Calculated properties

WC run on O3Sn2, bismuth substituting for tin (6-fold site) in a sheet, substitution level 1/12 finished: net spin magnetic moment per cell = 1.002 μ_B, largest single-site spin moment (m_max) = 0.119 μ_B
DFT (LDA) run on BaHBr2 in P2/m, neutral Ba vacancy (16-fold site), 32-atom cell (remark: doubtful) finished: net spin magnetic moment per cell = 0.001 μ_B